DFT results

- Na$_2$O$_4$Sr (I$\bar{4}$2d): r²SCAN total magnetic moment per atom 0.00 μB per atom
- magnesium zinc molybdenum oxide (MgZnMo$_3$O$_8$) (P6$_3$mc): r²SCAN formation energy per atom -2.23 eV per atom
- In3AlP4 (P-4m2): GGA-PBE mean atomic volume 24.8 Å³/atom
- ordered AlP$_{0.75}$As$_{0.25}$ (R3m): LDA (remark: without LO-TO splitting) highest Γ-point phonon frequency 460 cm-1
- MnTe (P63/mmc), -1.5% biaxial strain in the (0001) plane: AM05 total magnetic moment per atom 0.00 μB per atom
- intermetallic SrPt$_3$Tl$_2$ (P6/mmm): r²SCAN mean atomic volume 21.7 Å³/atom
- manganese iron germanide (MnFe$_3$Ge$_2$) (Amm2): r²SCAN density 7.94 g/cm3, energy relative to competing phases 64 meV per atom, cohesive energy per atom 4.21 eV per atom, total DOS at the Fermi energy 0.35 per eV per atom
- Zn3As2O3Cl6 (I-43m): r2SCAN+rVV10 mean atomic volume 23.4 Å³/atom
- tungsten rhenium telluride (WReTe$_2$) (Pm): r2SCAN+rVV10 largest intraband plasma frequency 2.90 eV, ratio of the largest to the intermediate principal plasma frequency 3.6
- Cl$_3$H$_3$IP (P1): r2SCAN+D4 calculated min. direct gap 2.82 eV
- bcc rubidium, +0.8% (111) biaxial strain: MACE-MPA-0 (machine-learned potential) strain energy 0.299 meV per atom, direction-averaged in-plane stress σ$_{ip}$ (positive for tension) 0.069 GPa
- L21 Cu$_2$InTi: GGA-PBE bulk elastic modulus 120 GPa